DFT results

[r²SCAN] rhombohedral cesium magnesium trichloride [R-3m]: volume of the unit cell (hexagonal axes) = 1236 Å³, number of formula units Z = 9